| Crystal | Space group | Theory | Total magnetic moment [μB/formula unit] |
|---|---|---|---|
| Ni1 Pt4 Te4 | P2/m, monoclinic | DFT-r2SCAN | 0.00 |